Computed values

1. AmBrCl2 [Pm]: r2SCAN+rVV10 energy of formation -2.21 eV/atom
2. Al2Sn3N4 [P3m1]: r2SCAN+rVV10 energy of formation -0.70 eV/atom
3. BiCrBPTe6 [P1]: r2SCAN+rVV10 energy of formation -0.18 eV/atom
4. Y4Pt9Al24 [P-1]: r2SCAN meta-GGA energy of formation -1.00 eV/atom
5. SrIrO3 [Cmcm]: HSE06 hybrid DFT energy of formation -1.67 eV/atom
6. NaSbS2 [Pm]: DFT (PBEsol) energy of formation -0.67 eV/atom
7. WxMo1−xS2 (x = 0.119) [P63/mmc], disordered solid solution: r2SCAN+rVV10 energy of formation -0.98 eV/atom
8. LaMnSnO5 [P31m]: r2SCAN+U energy of formation -2.57 eV/atom
9. Hf3Zn3N [Fd-3m]: r2SCAN meta-GGA energy of formation -0.79 eV/atom
10. Ti4FeRu [Amm2]: r2SCAN meta-GGA energy of formation -0.34 eV/atom
11. ordered SnAs0.5P0.5 [R3m]: r2SCAN+rVV10 energy of formation 0.02 eV/atom
12. Pd2Co3In3 [P-62m]: DFT (PBEsol) energy of formation 0.06 eV/atom
13. BaTiP2O8 [P-3m1]: r2SCAN meta-GGA energy of formation -2.95 eV/atom
14. monoclinic AlNbO4: HSE06 hybrid DFT energy of formation -2.95 eV/atom
15. Zr4Ir3Pt [Pm]: r2SCAN meta-GGA energy of formation -1.02 eV/atom
16. BiInO3 [Pmc21]: DFT (PBEsol) energy of formation -1.38 eV/atom
17. Nb3Cu2Tl2 [I4/mmm]: r2SCAN meta-GGA energy of formation 0.13 eV/atom
18. LaYRhPd [Amm2]: r2SCAN+rVV10 energy of formation -0.83 eV/atom
19. MoNbSeTe3 [P3m1]: HSE06 hybrid DFT (remark: doubtful: it includes the strain energy of another functional's geometry) energy of formation -0.53 eV/atom
20. NbTi2AlB [P4/mmm]: r2SCAN+SOC energy of formation -0.36 eV/atom
21. Ti3Sn [Pm-3m]: r2SCAN+rVV10 energy of formation -0.32 eV/atom
22. Sn2HfTe6 [C2/m]: rev-vdW-DF2 energy of formation -0.39 eV/atom
23. Y4Zr3Ta4C8 [C2/m]: r2SCAN meta-GGA energy of formation -0.64 eV/atom
24. Co4NiPt [C2]: r2SCAN meta-GGA energy of formation -0.04 eV/atom